1. L12 Pd₃Pt: DFT-PBEsol cell volume V (4 atoms) 58.60 Å³, volume per atom 14.65 Å³
2. AlBP₂ (R3m): DFT-PBE volume of the unit cell (hexagonal axes) 194.3 Å³, number of formula units Z 3